Computed values

Compound, Symmetry, Case, Functional, Remark, Result
cubic Ag(100)/cubic CdSe(100) interface, -, -, r2SCAN+rVV10, this method failed a lab check: work of separation, work of separation 0.859 J/m2
monoclinic Cu2GeO3, Cc, "(010) surface, terminated by O over Cu, from the bulk band edges", hybrid DFT (HSE06), -, surface ionization energy 5.85 eV
tetragonal V8W, I4/mmm, -, DFT (r2SCAN), -, mean atoms-in-molecules (AIM) basin volume for V 12.9 Å^3; mean atoms-in-molecules (AIM) basin volume for W 20.3 Å^3
monoclinic NaSbOCl4, C2/m, -, SevenNet-0+D3(BJ) (machine-learned potential), -, lowest q = 0 optical phonon frequency ν_opt (minus sign if imaginary) -62.65 cm^-1
trigonal ScSiTe3, P-31m, n-type carriers, r2SCAN + spin-orbit coupling, "The undoped crystal's own electrons and holes change the coefficient by 10 μV/K or more up to 10¹⁸ per cm³ at 600 K and up to 10¹⁹ at 900 K, and the second set's often at heavier doping and lower temperature too. Those values, of which some even have their sign reversed, hang on the gap, and on giving electrons and holes the same relaxation time. r2SCAN usually makes a gap too narrow. HSE06 gives these bands a gap of 0.97 eV", absolute Seebeck coefficient S(T = 900 K) at doping level N = 1e+18 cm⁻³ 16 μV K⁻¹; absolute Seebeck coefficient S(T = 900 K) at doping level N = 1e+19 cm⁻³ -323 μV K⁻¹; absolute Seebeck coefficient S(T = 900 K) at doping level N = 1e+20 cm⁻³ -297 μV K⁻¹; absolute Seebeck coefficient S(T = 900 K) at doping level N = 1e+21 cm⁻³ -114 μV K⁻¹
rhombohedral Tb7RhI12, R-3, H_i, DD-RSH-CAM, 4f levels left out, transition level ε(1+/0) measured from the VBM 0.14 eV; transition level ε(1+/0) measured down from the CBM 0.31 eV
orthorhombic Mn3C, Cmcm, -, DFT (r2SCAN), -, carbon site moment -0.09 Bohr magnetons
monoclinic Ba7As4O, C2/m, -, r2SCAN+rVV10, -, number of 2p electrons per oxygen atom in filled states 5.3; barycentre of the filled part of the O 2p band referenced to the valence band edge Ev -2.17 eV